Pd2Ag5Au5 [C2/m] was studied in DFT (r2SCAN), where its interband ε_2 at 3 eV equals 7.6 and its interband ε_2 at 5 eV equals 4.5.